Simulation summary

Crystal	Symmetry	Functional	Result
GdHBr2	P63/mmc	r²SCAN+rVV10	hull distance 0.0 meV/atom; atomisation energy per atom 4.14 eV/atom; crystallographic density Dx 5.85 g/cm³
orthorhombic GaCu₂F₆	#58	r²SCAN+U	hull distance 77 meV/atom; crystallographic density Dx 4.57 g/cm³
rhombohedral ZrU₃K₄S₈	#166	r²SCAN+rVV10	hull distance 21 meV/atom; atomisation energy per atom 5.03 eV/atom; crystallographic density Dx 4.98 g/cm³; energy of formation including the spin-orbit interaction -1.748 eV/atom
monoclinic KGaSe₂O₈	#12	r2SCAN	hull distance 0.0 meV/atom; atomisation energy per atom 3.85 eV/atom; crystallographic density Dx 3.75 g/cm³
rhombohedral VP₂Se₆	#146	r²SCAN+rVV10	hull distance 14 meV/atom; atomisation energy per atom 3.48 eV/atom; crystallographic density Dx 4.42 g/cm³
orthorhombic V₃Na₅F₁₄	#66	r²SCAN+U	hull distance 10 meV/atom; crystallographic density Dx 3.23 g/cm³
rhombohedral Na₂RbSbBr₆	#146	r²SCAN+rVV10	hull distance 45 meV/atom; atomisation energy per atom 2.84 eV/atom; crystallographic density Dx 3.68 g/cm³; energy of formation including the spin-orbit interaction -1.359 eV/atom
monoclinic V₃CrLi₂O₈	#15	r²SCAN+U	hull distance 22 meV/atom; crystallographic density Dx 4.08 g/cm³